DFT results

Formula, Space group, Case, Method, Result
GaAs0.625Sb0.375/In0.5625Al0.4375As on InP(001), -, -, HSE06+SOC, conduction band lineup (second layer measured from the first layer) 0.0556 eV; valence band lineup (first layer measured from the second layer) 0.601 eV; computed bandgap of the first layer 0.637 eV; computed bandgap of the second layer 1.29 eV
Cd3Mg3Se5Te, "P3m1, trigonal", -, r2SCAN, unit cell dimension a 4.338 angstrom; unit-cell parameter c 21.14 angstrom; calculated density 4.495 g/cm3; ⟨dNN⟩ 2.620 angstrom
ScZr2Cu, "Immm, orthorhombic", -, r2SCAN, unscreened Drude ħω_p 4.19 eV; smallest principal Drude plasma energy ħω_p 3.22 eV; lowest bulk plasmon energy 14.07 eV; −Re(ε)/Im(ε) at a wavelength of 633 nm 0.19; absorptance averaged over the solar spectrum in the opaque limit 40 %; light transmittance τv of a 10 nm layer 23 %
Hg2SiTe4, I-4, at 300 K, r²SCAN+rVV10, a-axis κph within one 100 nm crystallite 0.77 W m⁻¹ K⁻¹; lattice thermal conductivity along the b axis within a single 100 nm grain 0.77 W m⁻¹ K⁻¹; lattice thermal conductivity κL of an individual 100 nm crystallite along the c axis 0.41 W m⁻¹ K⁻¹